First-principles data

Ce4MnBr5 [C2/m, monoclinic] by r2SCAN+rVV10 -> m_e* (DOS) 5.4 m₀, effective DOS N_c (T = 300 K) 3.1e+20 cm⁻³, E(next same-spin CB) − E(lowest CB) 0.02 eV, m_h* 7.1 m₀, m*_DOS,h 7.6 m₀, N_V (300 K) 5.2e+20 cm⁻³